First-principles data

1. ORbSe2Ti2 (P4/mmm): DFT-HSE06 sizes of the largest moments within atomic spheres (Ti) 0.75 μB
2. TiGaRuIr (P3m1), 3 + 3 superlattice: SevenNet-l3i5 (machine-learned potential) volume 14 Å³ per atom
3. niobium gold boride NbAuB (Cmcm): DFT-r2SCAN calculated band gap 0.0 eV
4. Ge8Ir8Nb3Ta3V2 (P-4): DFT-r2SCAN energy of formation -0.7 eV per atom
5. Ta-V-Cr-Ru compound TaVCrRu (F-43m): DFT-r2SCAN reflectance (450 nm) 63 %, reflectance (550 nm) 62 %, reflectance (633 nm) 64 %, reflectance (650 nm) 65 %
6. BN on GeH: r2SCAN+rVV10 with HSE06 band edges electron barrier from the lower sheet into the upper 2.13 eV
7. bismuth manganese sulfide Bi2MnS4 (Fd-3m): r2SCAN+rVV10 Neel temperature 43 K, mean field temperature 54 K, Curie Weiss temperature -143 K, magnon bandwidth 6.3 meV
8. hafnium zirconium molybdenum nitride Hf2ZrMo3N6 (P-62m): PET-OMat-S (machine-learned potential) shear modulus (Hill average) 174.9 GPa, Young's modulus (Hill average) 438.0 GPa, elastic constant C11 514.9 GPa, elastic constant C12 159.2 GPa, elastic constant C13 179.7 GPa, elastic constant C33 589.4 GPa
9. lanthanum gallium germanide La3Ga3Ge2 (Cmcm): DFT-r2SCAN unscreened plasma energy of free electrons 2.48 eV, least unscreened plasma energy over polarisations 2.29 eV, lowest plasmon 13.32 eV, sunlight absorbed by an opaque piece 49 %, daylight through a 10 nm film 27 %, width of hyperbolic range 0.00 eV
10. RbTiSnCl6 (C2): r2SCAN+U+rVV10 quadrupole coupling size (Ti) 37.2 MHz, highest NQR line (Ti) 7.96 MHz, field gradient Vzz (Sn) -5.87 ×10²¹ V/m², field gradient's asymmetry (Sn) 0.96
11. Co2Ga2S5 (P63/mmc), on the lattice of Fe2Ga2S5: rev-vdW-DF2 net moment 0.2 μB per atom
12. thallium hafnium selenide Tl2HfSe3 (P2_1/m), Se vacancy, Wyckoff site 2e at 0.13, 0.25, 0.69, growth conditions giving the lowest defect formation energy: r2SCAN+rVV10 with HSE06 band edges (remark: further charges may be stable) formation energy with Fermi level at valence band top (charge +2) 0.34 eV, formation energy with Fermi level at valence band top (charge +1) 0.80 eV
13. Mg-Ti-In compound Mg4TiIn (Amm2): DFT-PBEsol net moment 0.2 μB per atom
14. barium copper scandium selenide BaCuScSe3 (P2_1/m): DFT-HSE06 calculated least direct gap 1.24 eV, calculated band gap with spin-orbit coupling 1.22 eV
15. Ta3NbO10 (P1), +3% uniaxial strain along [100], other dimensions held: DFT-PBEsol energy relative to the unstrained cell 6.419 meV/atom, uniaxial stress, positive in tension 6.104 GPa
16. barium lanthanum tantalum oxide Ba2LaTaO6 (C2/m), electron transport: HSE06 with spin–orbit coupling highest power factor over relaxation time (300 K) 14 ×10¹⁰ W/(m K² s), highest power factor over relaxation time (600 K) 44 ×10¹⁰ W/(m K² s), highest power factor over relaxation time (900 K) 76 ×10¹⁰ W/(m K² s)